Computed values

| formula | symmetry | method | remark | result |
|---|---|---|---|---|
| orthorhombic Zn₂SnSiN₄ | Pmn2₁, No. 31 | HSE06 | - | unit-cell volume 187.7 Å³; number of formula units Z 2 |
| tetragonal MoZn₂Al | P4/mmm, No. 123 | r2SCAN+rVV10 | - | cell volume (4 atoms) 56.52 Å³; volume per atom 14.13 Å³ |
| monoclinic Rb₂GeS₃ | C2/m, No. 12 | r2SCAN | - | unit-cell volume 930.2 Å³; number of formula units Z 4; volume per atom 38.76 Å³ |
| Mg3CoO4 | Pm-3m | r2SCAN+U | - | unit-cell volume (8 atoms) 75.12 Å³ |
| rhombohedral Ra₂MgUO₆ | R3̄m, No. 166 | r2SCAN | - | conventional cell volume (hexagonal axes, 60 atoms) 960.6 Å³; volume per atom 16.01 Å³ |
| NbRuGe | P-6m2 | r2SCAN | - | unit cell volume 46.05 Å³; number of formula units Z 1 |
| B2 PdLi | - | LDA | - | cell volume V 24.26 Å³; number of atoms in the cell 2; volume per atom 12.13 Å³ |
| tetragonal ZrNbC₂ | P4/mmm, No. 123 | PBE | - | cell volume V 48.36 Å³; number of atoms in the cell 4 |
| cubic Mn₂CoIn | F4̄3m, No. 216 | r2SCAN | not the ground state | conventional cell volume (Z = 4) 234.9 Å³ |
| TiNbS4 | C2/m | r2SCAN+rVV10 | - | cell volume (Z = 2) 232.1 Å³ |
| orthorhombic VMnIrPt | Pmmm, No. 47 | r2SCAN | doubtful | volume of the conventional unit cell 56.27 Å³; number of atoms in the cell 4 |
| cinnabar-type HgSe | P3221 | PET-MAD-S 1.6+D3(BJ) (machine-learned potential) | - | volume of the unit cell 160.2 Å³; number of formula units Z 3; volume per atom 26.70 Å³ |